First-principles data

| Compound | Symmetry | Functional | Highest spin moment in any atom-centred sphere [μB] |
|---|---|---|---|
| CrFeTe4 | P2/m | r2SCAN+rVV10 | 3.06 |